Calculated properties

chromium cobalt telluride (CrCo$_2$Te$_4$) [C2/m, No. 12] by BLYP → total magnetic moment per formula unit 3.83 μ_B
Nb-Ti-Co compound Nb$_2$Ti$_4$Co$_3$ [P-3m1, No. 164] by DFT (PBEsol) (remark: another spin order may be lower) → total spin moment 1.50 μB/formula unit